Calculated properties

Compound	Space group	System	Functional	Result
InTeS2	R-3m	(11-20) surface, 5.7 Å film	HSEsol	theoretical energy band gap 0.0 eV
Sc2Pd4GaAl	P-3m1, No. 164	-	r2SCAN meta-GGA	density of states at the Fermi level 0.65 per eV per atom
SrCa2BiN	P4/mmm	Li on Sr's site	DD-RSH-CAM	(0/−) defect level above the top of the valence band 0.00 eV; (0/−) defect level below the bottom of the conduction band 0.83 eV
Ca2V2O7	P-1, No. 2	at 600 K	r2SCAN meta-GGA	force from third-order IFCs as % of that from second-order IFCs at classical thermal displacements 21; percentage contribution of four-phonon processes to the scattering of heat-carrying phonons 21; Wigner coherence term as a percentage of total κ_L 47